Calculated properties

formula, space group, case, theory, result
Cr(110) on a RuO₂(110) (rutile structure) substrate, -, -, r2SCAN+rVV10, interfacial distance 1.14 Å
TiO2, P42/mnm, "Zr migration by the vacancy mechanism, rutile, on Ti's site, paired with a vacancy of Ti, charge -4", DFT (r2SCAN), Em along [0 0 1] 2.09 eV; highest transition-state energy among solute hops 2.09 eV; upper bound to the energy barrier for migration in three dimensions 3.19 eV
Sr₂BiPdO₆, "P2₁/c, monoclinic", -, DFT (r2SCAN), CIE L* 62; CIELAB a* -6; CIE b* -4; CIELAB chroma 8
ZrTiS6, Pm, -, r2SCAN+rVV10 and r2SCAN, electron–LO-phonon coupling constant αe 0.642; conduction-band polaron binding energy 25 meV; m*_pol (electron) 1.1 m_0; mean energy of the longitudinal polar phonons 38 meV
CdBeTe₂, "Cm, monoclinic", -, r2SCAN + spin-orbit coupling, intrinsic Seebeck coefficient along the second most conductive axis at 900 K -676 μV K⁻¹
AuGa, Pnma, (100) surface, DFT (PBEsol), E_vac − EF 4.5 eV
orthorhombic TiSi(210) on cubic HfC(100), -, -, r2SCAN+rVV10, W_sep 1.95 J m⁻²; minimum atom–atom distance between film and substrate 1.92 Å; work function difference (TiSi minus HfC) 0.281 eV
KAgUSe₃, "Cmcm, orthorhombic", -, r2SCAN+rVV10, E_above_hull 0.0 meV/atom; atomization energy per atom 4.30 eV per atom; density 6.33 g/cm³